Simulation summary

With HSEsol+SOC, we obtain for KRhS2 (R3m) a unit cell volume (hexagonal axes) of 232.6 Å³, a number of atoms in the cell of 12 and a volume per atom of 19.38 Å³.
With r2SCAN, we obtain for orthorhombic Gd2Si2B (Cmcm, No. 63) a unit cell volume of 424.4 Å³, a number of atoms in the cell of 20 and a volume per atom of 21.22 Å³.
With r2SCAN+rVV10, we obtain for RhPb (P6/mmm) a unit cell volume of 124.0 Å³ and a number of atoms in the cell of 6.
Calculations on cubic Ni4TiGe3 (Im-3m, No. 229) with PBEsol yield a unit cell volume (16 atoms) of 198.5 Å³.
Calculations on trigonal zinc antimonate (ZnSb2O6) (P-31m, No. 162) with r2SCAN yield a unit cell volume (Z = 1) of 104.7 Å³.
Calculations on trigonal TiWTaC3 (P3m1, No. 156) with PBE yield a unit cell volume (6 atoms) of 63.28 Å³.
With r2SCAN, we obtain for monoclinic Y6Rh2S (P2_1/c, No. 14) a unit cell volume of 467.8 Å³ and a number of formula units Z of 2.
Calculations on tetragonal yttrium monotelluride (YTe) (P4/nmm, No. 129) with r2SCAN yield a unit cell volume (4 atoms) of 116.9 Å³.
With r2SCAN, we obtain for tetragonal Mn3Rh4Ge (I4/mmm, No. 139) a unit cell volume of 221.4 Å³ and a number of atoms in the cell of 16.
Calculations on cubic Fe2Co6H (Fm-3m, No. 225) with r2SCAN yield a unit cell volume (36 atoms) of 361.8 Å³.
Calculations on trigonal Li3LaBi2 (P-3m1, No. 164) with r2SCAN+rVV10 yield a unit cell volume (Z = 1) of 145.4 Å³.
With r2SCAN, we obtain for trigonal KBaTa2S6 (P-3m1, No. 164) a unit cell volume of 487.0 Å³ and a number of formula units Z of 2.
With r2SCAN, we obtain for orthorhombic CsRbAu2O4 (Amm2, No. 38) a unit cell volume (16 atoms) of 373.3 Å³.
Calculations on monoclinic HfZrTi2Ge2Si6 (C2, No. 5) with PBEsol yield a unit cell volume of 369.3 Å³, a number of atoms in the cell of 24 and a volume per atom of 15.39 Å³.
With r2SCAN, we obtain for FePd (P4/nmm) a unit cell volume (4 atoms) of 54.92 Å³.
Calculations on tetragonal BaSr2Nb3O9 (P4/mmm, No. 123) with PBEsol yield a unit cell volume of 197.2 Å³ and a number of atoms in the cell of 15.
With r2SCAN, we obtain for Ga2MoO6 (Pbcn) a unit cell volume (Z = 4) of 366.5 Å³.
With r2SCAN, we obtain for orthorhombic UMoB4 (Cmmm, No. 65) (remark: doubtful) a unit cell volume of 253.7 Å³, a number of formula units Z of 4 and a volume per atom of 10.57 Å³.
With r2SCAN+rVV10, we obtain for NaMnSi2O6 clinopyroxene a unit cell volume (40 atoms) of 420.4 Å³.
With PBE, we obtain for monoclinic SnSi4GeC4 (Cm, No. 8) a unit cell volume (20 atoms) of 265.8 Å³.
With r2SCAN, we obtain for HfPdAl2 (P4/mmm) a unit cell volume (4 atoms) of 65.16 Å³.
Calculations on Cu3Br2Cl (C2/m) with r2SCAN+rVV10 yield a unit cell volume (Z = 4) of 500.2 Å³.
Calculations on cubic Yb3InC (Pm-3m, No. 221) with PBEsol (remark: doubtful: two programs disagree under PBEsol) yield a unit cell volume of 119.8 Å³ and a number of formula units Z of 1.
Calculations on monoclinic Cs2TlInI4 (P2/m, No. 10) with HSE06 yield a unit cell volume (8 atoms) of 412.7 Å³ and a volume per atom of 51.59 Å³.
Calculations on orthorhombic AuAl (Cmcm, No. 63) with SG4 yield a unit cell volume (Z = 4) of 131.9 Å³.
Calculations on orthorhombic TlCuInF6 (Imma, No. 74) with r2SCAN yield a unit cell volume (36 atoms) of 617.0 Å³.
Calculations on tetragonal GdCm(PO4)2 (I-4m2, No. 119) with r2SCAN yield a unit cell volume (24 atoms) of 304.3 Å³ and a volume per atom of 12.68 Å³.
Calculations on hexagonal Pa2ZnAl3 (P6_3/mmc, No. 194) with r2SCAN yield a unit cell volume of 231.7 Å³, a number of atoms in the cell of 12 and a volume per atom of 19.31 Å³.
With HSE12s, we obtain for monoclinic Y10BC (C2/m, No. 12) a unit cell volume (Z = 2) of 708.5 Å³.
Calculations on hexagonal Eu3Cu8Sn4 (P6_3mc, No. 186) with r2SCAN yield a unit cell volume of 566.4 Å³ and a number of atoms in the cell of 30.
Calculations on wurtzite aluminium arsenide (P6_3mc, No. 186) with r2SCANh yield a unit cell volume of 91.16 Å³ and a number of atoms in the cell of 4.
Calculations on tetragonal BaTiO3 (P4mm) with MACE-MPA-0 (machine-learned potential) yield a unit cell volume of 67.18 Å³ and a number of atoms in the cell of 5.